First-principles data

Crystal; Space group; Theory; Result
K₃MnH₅; I4/mcm; r2SCAN meta-GGA; "rms displacement along one axis at 298 K (K) 0.164 Å; rms displacement along one axis at 298 K (Mn) 0.139 Å; rms displacement along one axis at 298 K (H) 0.254 Å"
Na₂PdF₄; P2₁/c; r2SCAN meta-GGA; "rms displacement along one axis at 298 K (Na) 0.128 Å; rms displacement along one axis at 298 K (Pd) 0.100 Å; rms displacement along one axis at 298 K (F) 0.129 Å"
Li₂B₂S₅; Cmcm; r2SCAN meta-GGA; "rms displacement along one axis at 298 K (Li) 0.175 Å; rms displacement along one axis at 298 K (B) 0.133 Å; rms displacement along one axis at 298 K (S) 0.141 Å"
Sr₄MnF₁₀; I4/m; r2SCAN+U; "rms displacement along one axis at 298 K (Sr) 0.085 Å; rms displacement along one axis at 298 K (Mn) 0.101 Å; rms displacement along one axis at 298 K (F) 0.118 Å"
ZrAl8C7; R-3m; r2SCAN meta-GGA; "rms displacement along one axis at 298 K (Zr) 0.063 Å; rms displacement along one axis at 298 K (Al) 0.064 Å; rms displacement along one axis at 298 K (C) 0.063 Å"
Li2GeO3; Cmc21; r2SCAN meta-GGA; "rms displacement along one axis at 298 K (Li) 0.108 Å; rms displacement along one axis at 298 K (Ge) 0.071 Å; rms displacement along one axis at 298 K (O) 0.088 Å"
CoGaTeO₆; P4₂nm; r2SCAN+U; "rms displacement along one axis at 298 K (Co) 0.047 Å; rms displacement along one axis at 298 K (Ga) 0.056 Å; rms displacement along one axis at 298 K (Te) 0.045 Å; rms displacement along one axis at 298 K (O) 0.067 Å"